formula; space group; method; result; experiment
Co3Pt; P4/mmm, #123; r²SCAN; "magnetisation μ_0M 1.48 T; spin polarization P at the Fermi energy -64 %"; Co3Pt (phase not stated): saturation magnetisation = 1.382 T (chemically ordered)
CoNiPt; Imm2, #44; r²SCAN; "magnetisation μ_0M 0.97 T; spin polarization P at the Fermi energy -59 %"; -
NaPuGe2Br8; P2/m, #10; r2SCAN+rVV10; magnetisation μ_0M 0.16 T; -
NaMnCrF6; P321, #150; r2SCAN+U; magnetisation μ_0M 0.60 T; NaMnCrF6 (phase not stated): saturation moment per atom = 0.67 μB (4.2 K)
TlTc(SO4)2; R-3, #148; r²SCAN; magnetisation μ_0M 0.14 T; -
NiO; P-3m1; r2SCAN+U; magnetisation μ_0M 0.00 T; -
NbNi6Zn; P4/mmm, #123; r²SCAN; "magnetisation μ_0M 0.065 T; spin polarization P at the Fermi energy -77 %"; -
Na3LaNp2Te6; C2/m, #12; r2SCAN+rVV10; magnetisation μ_0M 0.23 T; -
Co5Ni6Rh; Cmmm, #65; r²SCAN; "magnetisation μ_0M 1.31 T; spin polarization P at the Fermi energy -56 %"; -
Sc4MgO; C2/c, #15; r²SCAN; "magnetisation μ_0M 0.18 T; spin polarization P at the Fermi energy -25 %"; -
La2Y6Sc; P-6m2, #187; r²SCAN; "magnetisation μ_0M 0.013 T; spin polarization P at the Fermi energy 14 %"; -
C12H9GdN2O8; Cc, #9; r2SCAN+rVV10; magnetisation μ_0M 0.25 T; -
CsPa2O6; Fd-3m, #227; r²SCAN; "magnetisation μ_0M 0.063 T; spin polarization P at the Fermi energy -85 %"; -
RhIrTaO6; P42nm; r²SCAN; magnetisation μ_0M 0.12 T; -
K2U2HfTe6; C2/m; r2SCAN+rVV10; "magnetisation μ_0M 0.17 T; spin polarization P at the Fermi energy 100 %"; -
CoIrO4; Cmmm, #65; r2SCAN+U; "magnetisation μ_0M 0.36 T; spin polarization P at the Fermi energy -58 %"; -
Ni5Zn; P-62m, #189; r²SCAN; "magnetisation μ_0M 0.47 T; spin polarization P at the Fermi energy -72 %"; -
La2AgSb; P4/mmm; r2SCAN+rVV10; "magnetisation μ_0M 0.086 T; spin polarization P at the Fermi energy -1 %"; -
Ta6FeGa2; P-62m, #189; r²SCAN; "magnetisation μ_0M 0.026 T; spin polarization P at the Fermi energy 2 %"; -
K3Cr2VTe6; C2/m, #12; r2SCAN+rVV10; "magnetisation μ_0M 0.27 T; spin polarization P at the Fermi energy 91 %"; -
K2AcPu3O12; C2/m, #12; r2SCAN+U; magnetisation μ_0M 0.11 T; -
K2AlF6; P-3m1, #164; r²SCAN; "magnetisation μ_0M 0.094 T; spin polarization P at the Fermi energy -100 %"; -
Sc3Mg; P4/mmm, #123; r²SCAN; "magnetisation μ_0M 0.24 T; spin polarization P at the Fermi energy 10 %"; -
MgCrTiS4; Imma, #74; r²SCAN; "magnetisation μ_0M 0.34 T; spin polarization P at the Fermi energy 100 %"; -
TaV2Se2S4; P3m1; r2SCAN+rVV10; "magnetisation μ_0M 0.050 T; spin polarization P at the Fermi energy -6 %"; -
Ba2EuMoO6; Fm-3m, #225; r²SCAN; "magnetisation μ_0M 0.53 T; spin polarization P at the Fermi energy 100 %"; -
MgMn8Si10O30; P1, #1; r2SCAN+U; magnetisation μ_0M 0.21 T; -
Sc2CoRh; P4/mmm, #123; r²SCAN; "magnetisation μ_0M 0.059 T; spin polarization P at the Fermi energy 24 %"; -
Ba2Ni2Si; R-3m, #166; r2SCAN+rVV10; "magnetisation μ_0M 0.085 T; spin polarization P at the Fermi energy 13 %"; -
Rb2PuBr6; P4/mnc, #128; r2SCAN+rVV10; magnetisation μ_0M 0.15 T; -
Cu2RhF6; Pnnm, #58; r²SCAN; "magnetisation μ_0M 0.10 T; spin polarization P at the Fermi energy -100 %"; -
K3AcNp2Te6; C2/m, #12; r2SCAN+rVV10; magnetisation μ_0M 0.20 T; -